We ran r2SCAN meta-GGA on Yb₂O₂CN₂ (P-3m1) and found that its unit cell volume (Z = 1) is 92.54 Å³. When SiBiTe₃ (P-31m) is calculated with r²SCAN+rVV10, the unit cell volume (Z = 2) is 338.4 Å³. We ran HSE06 hybrid DFT on Fe3GaO6 (Pna21) and found that its unit cell volume is 420.0 Å³ and its number of formula units Z is 4. When Ti₂Sr₂Ba₂Se₇S (P1) is calculated with DFT (PBEsol), the unit cell volume is 399.9 Å³, the number of formula units Z is 1 and the volume per atom is 28.56 Å³. When SnCdAg₂SeS₃ (Pc) is calculated with r²SCAN+rVV10, the unit cell volume (16 atoms) is 400.0 Å³. We ran MACE-MPA-0 (machine-learned potential) on NiCoRuSi₆ (Imm2) and found that its unit cell volume (18 atoms) is 249.7 Å³. We ran r²SCAN+rVV10 on AgScSe2 (Pnma) and found that its unit cell volume (Z = 4) is 342.9 Å³. When ZnAuAgSr (R3m) is calculated with r2SCAN meta-GGA, the unit cell volume (hexagonal axes) is 285.1 Å³ and the number of atoms in the cell is 12. We ran DFT-LDA on Ga₄P₂AsSb (P3m1) and found that its unit cell volume is 180.0 Å³, its number of atoms in the cell is 8 and its volume per atom is 22.49 Å³. When AgCaO₂ (C2/m) is calculated with vdW-DF3-opt1, the unit cell volume (Z = 4) is 210.8 Å³. We ran r²SCAN+rVV10 on Ag2SnTeS2 (Imm2) and found that its unit cell volume (Z = 2) is 320.9 Å³ and its volume per atom is 26.74 Å³. When Cu₂Br₃F (C2/m) is calculated with r²SCAN+U+rVV10, the unit cell volume is 545.8 Å³ and the number of formula units Z is 4. We ran r²SCAN+rVV10 on OsMn₅ (Amm2) and found that its unit cell volume is 132.4 Å³ and its number of atoms in the cell is 12. When pyrite-type SnO2 (Pa-3) is calculated with HSE06 hybrid DFT, the unit cell volume (12 atoms) is 131.6 Å³. We ran r2SCAN meta-GGA on rock-salt potassium iodide and found that its unit cell volume (Z = 4) is 357.6 Å³ and its volume per atom is 44.70 Å³. When NaF (P63/mmc) is calculated with r²SCAN+rVV10, the unit cell volume is 95.76 Å³, the number of formula units Z is 4 and the volume per atom is 11.97 Å³. When CoMo₃Zr₂ (P6₃/mmc) is calculated with DFT (PBE), the unit cell volume (Z = 2) is 206.5 Å³ and the volume per atom is 17.21 Å³. We ran PBE+D4 on InBSb2 (P-4m2) and found that its unit cell volume (Z = 1) is 103.6 Å³. When IrCr₃N (P-4m2) is calculated with DFT (PBEsol), the unit cell volume (Z = 1) is 53.90 Å³ and the volume per atom is 10.78 Å³. When TiAl₂MgO₆ (P4/mmm) is calculated with MACE-MPA-0 (machine-learned potential), the unit cell volume is 95.54 Å³, the number of atoms in the cell is 10 and the volume per atom is 9.554 Å³. When strontium stannate (C2/m) is calculated with rigid-ion Morse (force field) (remark: doubtful: it relaxed to a cell whose proportions differ from the given one's by over 8%), the unit cell volume is 294.2 Å³ and the number of atoms in the cell is 20. We ran HSE06+D3 on Ag2GeTe2Se (Cmc21) and found that its unit cell volume (24 atoms) is 669.4 Å³. When MoZrTi₂C₄ (C2/m) is calculated with HSE06 hybrid DFT, the unit cell volume is 170.2 Å³, the number of formula units Z is 2 and the volume per atom is 10.64 Å³. When PdHf₅ (Cmmm) is calculated with r2SCAN meta-GGA, the unit cell volume (Z = 2) is 247.5 Å³ and the volume per atom is 20.63 Å³. We ran r2SCAN meta-GGA on PtCa₂B (R3m) and found that its unit cell volume (hexagonal axes) is 282.2 Å³ and its number of atoms in the cell is 12. We ran r²SCAN+D4 on PrSiC₆ (P6/mmm) and found that its unit cell volume is 191.8 Å³ and its number of atoms in the cell is 16. We ran HSE06 hybrid DFT on AlCdCrF₆ (P312) and found that its unit cell volume (Z = 1) is 147.6 Å³ and its volume per atom is 16.40 Å³. When SnMgAgSe₄ (Imma) is calculated with r²SCAN+rVV10, the unit cell volume is 667.0 Å³ and the number of atoms in the cell is 28. When Al₃In₂N₅ (C2/m) is calculated with DFT (PBEsol), the unit cell volume is 202.1 Å³, the number of formula units Z is 2 and the volume per atom is 10.10 Å³. When antimony sulfide (R-3m) is calculated with SevenNet-l3i5+D3(BJ) (machine-learned potential), the unit cell volume (hexagonal axes, Z = 3) is 345.6 Å³ and the volume per atom is 23.04 Å³. We ran r²SCAN+U on TiScMnO₅ (Cmc2₁) and found that its unit cell volume is 383.4 Å³ and its number of atoms in the cell is 32. We ran PET-OMAD-S (machine-learned potential) on AlIn₅N₄As₂ (Cm) and found that its unit cell volume is 437.9 Å³ and its number of formula units Z is 2.